Simulation summary

| Compound | Symmetry | System | Method | Remark | Result |
|---|---|---|---|---|---|
| Sc6RuTe2 | P-62m | - | r2SCAN | - | convex hull distance ΔE_hull 0.0 meV atom⁻¹; cohesive energy 4.68 eV atom⁻¹; DOS(E_F) 0.96 per eV per atom; unrenormalised electronic heat capacity coefficient 20.43 mJ/(mol K²); mass per unit volume 5.23 g cm⁻³; formation energy with SOC -0.787 eV atom⁻¹ |
| ScHf2TaCo8 | R3m | - | r2SCAN | - | convex hull distance ΔE_hull 50 meV atom⁻¹; cohesive energy 5.42 eV atom⁻¹; DOS(E_F) 0.52 per eV per atom; unrenormalised electronic heat capacity coefficient 14.8 mJ/(mol K²); mass per unit volume 10.91 g cm⁻³; formation energy with SOC -0.212 eV atom⁻¹ |
| Ag4AuZn8 | Pmm2 | - | r2SCAN | - | convex hull distance ΔE_hull 63 meV atom⁻¹; cohesive energy 2.08 eV atom⁻¹; DOS(E_F) 0.21 per eV per atom; unrenormalised electronic heat capacity coefficient 6.5 mJ/(mol K²); mass per unit volume 9.45 g cm⁻³; formation energy with SOC -0.030 eV atom⁻¹ |
| hafnium tantalum lanthanum oxide glass (Ta/(Hf+Ta+La) = 0.2, La/(Hf+Ta+La) = 0.05) | - | - | r²SCAN+rVV10 | a learned potential made the glass | vibrational entropy (300 K) 2.47 k_B per atom; zero-point vibrational energy (ZPVE) 68.0 meV atom⁻¹ |
| MgNiTi2O6 | R3 | - | r²SCAN+U | - | phonon entropy at 50 K 4 J/(mol K); phonon entropy at 100 K 24 J/(mol K); phonon entropy at 200 K 91 J/(mol K); phonon entropy at 298 K 156 J/(mol K); phonon entropy at 600 K 303 J/(mol K); phonon entropy at 1000 K 423 J/(mol K) |
| Mg3AuGa3 | C2/m | - | r2SCAN | - | convex hull distance ΔE_hull 19 meV atom⁻¹; cohesive energy 2.72 eV atom⁻¹; DOS(E_F) 0.27 per eV per atom; unrenormalised electronic heat capacity coefficient 4.41 mJ/(mol K²); mass per unit volume 6.01 g cm⁻³; formation energy with SOC -0.287 eV atom⁻¹ |
| Ir3Ga2B | Pmm2 | - | r2SCAN | - | convex hull distance ΔE_hull 18 meV atom⁻¹; cohesive energy 5.92 eV atom⁻¹; DOS(E_F) 0.24 per eV per atom; unrenormalised electronic heat capacity coefficient 3.42 mJ/(mol K²); mass per unit volume 15.23 g cm⁻³; formation energy with SOC -0.354 eV atom⁻¹ |
| 6H-Ba3ZnRu2O9 | - | - | r2SCAN | - | phonon entropy at 50 K 32 J/(mol K); phonon entropy at 100 K 108 J/(mol K); phonon entropy at 200 K 252 J/(mol K); phonon entropy at 298 K 364 J/(mol K); phonon entropy at 600 K 598 J/(mol K); phonon entropy at 1000 K 783 J/(mol K) |
| Ba2Ca2Zn | I4/mmm | - | r2SCAN | - | convex hull distance ΔE_hull 28 meV atom⁻¹; cohesive energy 2.02 eV atom⁻¹; DOS(E_F) 0.83 per eV per atom; unrenormalised electronic heat capacity coefficient 9.75 mJ/(mol K²); mass per unit volume 3.19 g cm⁻³ |
| Ti2Pt9Al | P4/mmm | - | r2SCAN | - | convex hull distance ΔE_hull 0.0 meV atom⁻¹; cohesive energy 6.22 eV atom⁻¹; DOS(E_F) 0.35 per eV per atom; unrenormalised electronic heat capacity coefficient 10.1 mJ/(mol K²); mass per unit volume 17.39 g cm⁻³; formation energy with SOC -0.856 eV atom⁻¹ |
| lutetium nickelate (LuNiO3) | Imma | - | r2SCAN | - | convex hull distance ΔE_hull 73 meV atom⁻¹; cohesive energy 5.93 eV atom⁻¹; DOS(E_F) 0.10 per eV per atom; unrenormalised electronic heat capacity coefficient 1.15 mJ/(mol K²); mass per unit volume 9.11 g cm⁻³ |
| NiAs-type titanium monosulfide (TiS) | - | [1-100] axis strained uniaxially by -2.4% | PBEsol+DMFT | - | electronic heat capacity coefficient 3.238 mJ/(mol K²) |